* TiTaNbN3 (Imm2, orthorhombic): r2SCAN volume of the unit cell 124.2 Å³, number of formula units Z 2, volume per atom 10.35 Å³
* InAl2As3 (Imm2, orthorhombic): PBE cell volume (12 atoms) 306.4 Å³
* Rb3TbSb2Te6 (C2/m): r²SCAN+rVV10 unit cell volume (24 atoms) 887.3 Å³
* ZrAl2 (P6/mmm, hexagonal): HSE06 conventional cell volume 53.57 Å³, number of atoms in the cell 3
* Cd3CrO6 (P-1, triclinic): r²SCAN+rVV10 cell volume (20 atoms) 263.2 Å³
* Ag2SnCl6 (R-3, rhombohedral): PET-OMAD-S+D3(BJ) (machine-learned potential) volume of the conventional unit cell (hexagonal axes) 610.3 Å³, number of atoms in the cell 27
* SbGaS2Te (Imm2): PBEsol unit-cell volume 580.6 Å³, number of atoms in the cell 20
* Cu3Al4 (R-3m, rhombohedral): r2SCAN unit-cell volume (hexagonal axes) 288.4 Å³, number of formula units Z 3, volume per atom 13.73 Å³
* SrCaSi4 (P-3m1, trigonal): PET-OMat-S (machine-learned potential) cell volume 134.9 Å³, number of atoms in the cell 6
* HfZrSn2S8 (Cm, monoclinic): vdW-DF3-opt1 conventional cell volume 541.6 Å³, number of formula units Z 2
* ZrNbO4 (P-4m2, tetragonal): r2SCAN volume of the conventional unit cell 65.56 Å³, number of formula units Z 1, volume per atom 10.93 Å³
* HfP2O7 (P21/c, monoclinic): r2SCAN unit cell volume (40 atoms) 591.2 Å³
* TiFe2Al5 (I4/mmm, tetragonal): r2SCAN unit cell volume 225.8 Å³, number of formula units Z 2
* RbLaO2 (R3m, rhombohedral): r2SCAN cell volume V (hexagonal axes, 12 atoms) 238.5 Å³, volume per atom 19.87 Å³
* Pt3AgAuCu2 (P1, triclinic): EAM (force field) volume of the unit cell (Z = 1) 99.54 Å³
* Ba5Sr (P63/mmc, hexagonal): r2SCAN unit cell volume 777.4 Å³, number of formula units Z 2, volume per atom 64.78 Å³